Calculated properties

Q: What does DFT-LDA give for Sc3Ga4Si2 in P-62m?
A: The unit-cell volume (Z = 1) is 148.7 Å³.

Q: What does GGA-PBE give for KNa2SbI6 in P4/m?
A: The unit-cell volume is 474.2 Å³, the number of atoms in the cell is 10 and the volume per atom is 47.42 Å³.